the potassium tungsten oxide KW2O6 (space group P4/mmm, No. 123) was studied in r2SCAN, Reuss's bound at 300 K, where its BR (300 K, r2SCAN) equals 232.8 GPa.
Within r2SCAN+rVV10, Reuss's bound at 300 K, Li2BeF4 (space group Fd-3m) is found to have a BR (300 K, r2SCAN) of 79.9 GPa.
Within r2SCAN, Reuss's bound at 300 K, monoclinic NiP2 is found to have a BR (300 K, r2SCAN) of 99.3 GPa.
Within r2SCAN, Reuss's bound at 300 K, Li2NdIn intermetallic (space group Fm-3m, No. 225) is found to have a BR (300 K, r2SCAN) of 40.1 GPa.
Within r2SCAN, Reuss's bound at 300 K, Co2AlSi (space group Fm-3m) is found to have a BR (300 K, r2SCAN) of 210.9 GPa.
Within r2SCAN, Reuss's bound at 300 K, LiZnSb (space group F-43m) is found to have a BR (300 K, r2SCAN) of 44 GPa.
NaBaIrH6 (space group F-43m) was studied in r2SCAN, Reuss's bound at 300 K, where its BR (300 K, r2SCAN) equals 31.4 GPa.